First-principles data

BaCl6CsU (#163)
functional: r2SCAN+U
μ_U: 2.72 Bohr magnetons

MnO8P2Sr (#147)
functional: r2SCAN+U
μ_Mn: 2.60 Bohr magnetons

CrVO2Cl2 (Pmm2)
functional: r2SCAN+U+rVV10
μ_Cr: 2.44 Bohr magnetons

Ag2CeO2Te2U (#99)
functional: DFT-r2SCAN
μ_Ce: 0.99 Bohr magnetons
μ_U: 2.30 Bohr magnetons

Cl8NaTlV2 (#148)
functional: r2SCAN+U+rVV10
μ_V: 1.65 Bohr magnetons

Fe5Pd5Pt2 (#12)
functional: DFT-r2SCAN
μ_Pt: 0.40 Bohr magnetons

SrY5 (#38)
functional: DFT-r2SCAN
μ_Sr: 0.19 Bohr magnetons

CaLa2O6Rh (#14)
functional: DFT-r2SCAN
μ_Rh: 0.54 Bohr magnetons

Br4CoCu (#82)
functional: r2SCAN+U+rVV10
μ_Cu: -0.49 Bohr magnetons
μ_Co: 2.58 Bohr magnetons
μ_Br: -0.04 Bohr magnetons

Fe6Pd12Rh (#148)
functional: DFT-r2SCAN
μ_Fe: 3.37 Bohr magnetons
μ_Rh: 0.95 Bohr magnetons

NiRh3V2 (#65)
functional: DFT-r2SCAN
μ_V: 0.82 Bohr magnetons
μ_Ni: -0.30 Bohr magnetons

AgAs2NiSr2 (#187)
functional: DFT-r2SCAN
μ_Ni: 0.13 Bohr magnetons

Cr4OF11 (P2)
functional: r2SCAN+U
μ_O: -0.40 Bohr magnetons

Ir2MgO6Pd (#65)
functional: DFT-r2SCAN
μ_Ir: 0.41 Bohr magnetons

B3MnMo3 (#63)
functional: DFT-r2SCAN
μ_Mn: 2.08 Bohr magnetons

CoFePd4 (#123)
functional: DFT-r2SCAN
μ_Fe: 3.33 Bohr magnetons
μ_Co: 2.26 Bohr magnetons